Calculated properties

We ran r2SCAN+rVV10 on Ca2LaIr in Amm2 and found that its formation energy per atom is -0.34 eV/atom.

We ran r2SCAN meta-GGA on CaGe2P2 in No. 105 and found that its d_NN(Ge–P) is 2.30 angstrom and its d_NN(Ca–P) is 3.08 angstrom.

We ran HSE06 + spin-orbit coupling on electrons in Ag3SF in R3 and found that its maximum PF/τ at room temperature is 2.3 ×10¹⁰ W/(m K² s), its maximum PF/τ at 600 K is 6.4 ×10¹⁰ W/(m K² s) and its maximum PF/τ at 900 K is 11 ×10¹⁰ W/(m K² s).

When C12H14O2S in P21 is calculated with r2SCAN+rVV10, the electron effective mass m* is 2.80 m_0.

We ran r2SCAN meta-GGA on the Cr_Zr defect in Ni2Si2Zr in No. 139 (1 in every 5 substituted) and found that its cell parameter a is 3.726 angstrom, its c lattice constant is 9.691 angstrom, its average nearest-neighbor distance at the 16-coordinate dopant site is 2.962 angstrom and its ΔV_atom/V_atom is -0.756 %.

When cubic PbS(100)/cubic GaP(110) is calculated with r2SCAN+rVV10 with HSE06 band edges, the band offset VBM(PbS) − VBM(GaP) is 0.677 eV and the band offset CBM(PbS) − CBM(GaP) is -1.09 eV.

When Ba3TiZr2O9 in P-3m1 is calculated with GGA-PBEsol, the B_0 is 168 GPa.

We ran r2SCAN meta-GGA on B2Na2O5Zn in No. 15 and found that its d_NN(B–O) is 1.35 angstrom, its d_NN(Zn–O) is 1.93 angstrom and its d_NN(Na–O) is 2.26 angstrom.